Simulation summary

## GaV (P2$_{1}$/m)
r2SCAN+SOC results
m$_{orb}$(V) for M ∥ b: -0.020 μ_B

## In$_{2}$CuAg$_{2}$ (C2/m)
PET-MAD-S 1.6 (machine-learned potential) results
cell volume per atom: 19 Å³ per atom